K2Ca2Si2O7 in C2/m / r2SCAN / unit cell volume 757.1 Å³ / number of atoms in the cell 52
BaSrMg4Ti4O14 in Cm / HSE06 / unit cell volume (48 atoms) 549.9 Å³
Ta3Ni2 in I4/mmm / PET-OMat-S (machine-learned potential) / unit cell volume 152.9 Å³ / number of atoms in the cell 10
HfZr2TaTe8 in P2/m / optB88-vdW / unit cell volume 365.4 Å³ / number of atoms in the cell 12
HfSiO4 in I41/amd / PBEsol / unit cell volume (24 atoms) 258.4 Å³
NaNd3SiS7 in P63 / r2SCAN / unit cell volume (24 atoms) 529.0 Å³
Hf3Se2 in I4/mmm / vdW-DF-cx / unit cell volume 204.8 Å³ / number of formula units Z 2
In3GaAsP3 in R3m / r2SCAN+rVV10 / unit cell volume (hexagonal axes) 594.1 Å³ / number of formula units Z 3